DFT results

formula; symmetry; theory; conventional cell volume [Å³]; number of formula units Z
NbTa₃Ga₄O₁₆; No. 121; DFT-r2SCAN; 582.0; 2
HgRuMo; No. 107; DFT-r2SCAN; 100.3; 2